{"formula": "CaC2", "sg": "P-1, #2", "xc": "DD-r2SCANH", "excess of the smallest direct bandgap over the fundamental bandgap at the DD-r2SCANH level [eV]": 0.40}